First-principles data

1. CoAg (P4/nmm), keeping the CoPt lattice: PBEsol+DMFT maximum long-time d-shell magnetic moment in the paramagnetic phase 0.985 Bohr magnetons, largest equal-time local magnetic moment of any d shell 1.645 Bohr magnetons, ratio of the quasiparticle effective mass to the band mass 3.013
2. CrCu5 (Cm): PBEsol+DMFT maximum long-time d-shell magnetic moment in the paramagnetic phase 3.671 Bohr magnetons, largest equal-time local magnetic moment of any d shell 3.871 Bohr magnetons
3. Fe12PtPd3 (Im-3m), Cd substituting for Pd, 1 in 6: PBEsol+DMFT maximum long-time d-shell magnetic moment in the paramagnetic phase 2.084 Bohr magnetons, largest equal-time local magnetic moment of any d shell 2.530 Bohr magnetons
4. Ti3W3Ge2Si (P-62m): PBEsol+DMFT maximum long-time d-shell magnetic moment in the paramagnetic phase 0.099 Bohr magnetons, largest equal-time local magnetic moment of any d shell 1.586 Bohr magnetons, ratio of the quasiparticle effective mass to the band mass 1.055
5. La2NiPtO6 (C2/m), Cu atom occupying a Ni lattice site, 1-in-4 replacement: PBEsol+DMFT (remark: not the ground state) maximum long-time d-shell magnetic moment in the paramagnetic phase 1.807 Bohr magnetons, largest equal-time local magnetic moment of any d shell 1.867 Bohr magnetons
6. TaTiW (Imma), keeping the ZrTiW lattice: PBEsol+DMFT maximum long-time d-shell magnetic moment in the paramagnetic phase 0.124 Bohr magnetons, largest equal-time local magnetic moment of any d shell 1.600 Bohr magnetons, ratio of the quasiparticle effective mass to the band mass 1.072
7. NbPt3S8 (P-3m1): PBEsol+DMFT maximum long-time d-shell magnetic moment in the paramagnetic phase 0.232 Bohr magnetons, largest equal-time local magnetic moment of any d shell 1.681 Bohr magnetons, ratio of the quasiparticle effective mass to the band mass 1.158
8. LiRhF4 (Cmmm): PBEsol+DMFT maximum long-time d-shell magnetic moment in the paramagnetic phase 0.039 Bohr magnetons, largest equal-time local magnetic moment of any d shell 0.787 Bohr magnetons
9. Ti2AlC MAX phase, Ir atom occupying an Al lattice site, 12.5% Ir doping: PBEsol+DMFT maximum long-time d-shell magnetic moment in the paramagnetic phase 0.091 Bohr magnetons, largest equal-time local magnetic moment of any d shell 1.557 Bohr magnetons
10. Au2CrO2 (P-3m1): PBEsol+DMFT maximum long-time d-shell magnetic moment in the paramagnetic phase 2.834 Bohr magnetons, largest equal-time local magnetic moment of any d shell 3.009 Bohr magnetons
11. Ru2IrSi3(110) slab (P4/mmm), thickness t = 4.2 Å: PBEsol+DMFT maximum long-time d-shell magnetic moment in the paramagnetic phase 0.112 Bohr magnetons, largest equal-time local magnetic moment of any d shell 1.446 Bohr magnetons, ratio of the quasiparticle effective mass to the band mass 1.129
12. Fe3Co4(001) slab (I4/mmm), thickness t = 9.8 Å: PBEsol+DMFT maximum long-time d-shell magnetic moment in the paramagnetic phase 2.275 Bohr magnetons, largest equal-time local magnetic moment of any d shell 2.592 Bohr magnetons
13. Ba3Ti2O6 (I4/mmm), Sn atom occupying a Ti lattice site, 1-in-6 replacement: PBEsol+DMFT maximum long-time d-shell magnetic moment in the paramagnetic phase 0.562 Bohr magnetons, largest equal-time local magnetic moment of any d shell 1.382 Bohr magnetons
14. Hf2NiS4 (Cm): PBEsol+DMFT maximum long-time d-shell magnetic moment in the paramagnetic phase 0.035 Bohr magnetons, largest equal-time local magnetic moment of any d shell 0.987 Bohr magnetons
15. Ba2PtNiS6 (Fm-3m): PBEsol+DMFT maximum long-time d-shell magnetic moment in the paramagnetic phase 0.119 Bohr magnetons, largest equal-time local magnetic moment of any d shell 1.059 Bohr magnetons, ratio of the quasiparticle effective mass to the band mass 1.043
16. MnGaAl (P42/mmc), neutral Mn-on-Ga antisite, 24-atom cell: PBEsol+DMFT maximum long-time d-shell magnetic moment in the paramagnetic phase 3.539 Bohr magnetons, largest equal-time local magnetic moment of any d shell 3.691 Bohr magnetons
17. RbMnAs (P4/nmm), neutral As vacancy, 24-atom cell: PBEsol+DMFT (remark: doubtful: this method may have relaxed the cell to another structure than the given one) maximum long-time d-shell magnetic moment in the paramagnetic phase 3.701 Bohr magnetons, largest equal-time local magnetic moment of any d shell 3.818 Bohr magnetons
18. Mg6MnAs2 (P-62m): PBEsol+DMFT maximum long-time d-shell magnetic moment in the paramagnetic phase 3.198 Bohr magnetons, largest equal-time local magnetic moment of any d shell 3.317 Bohr magnetons
19. HfZrIr2Co2In2 (P-4m2), -2.4% equibiaxial strain in (001): PBEsol+DMFT maximum long-time d-shell magnetic moment in the paramagnetic phase 0.738 Bohr magnetons, largest equal-time local magnetic moment of any d shell 1.536 Bohr magnetons, ratio of the quasiparticle effective mass to the band mass 2.215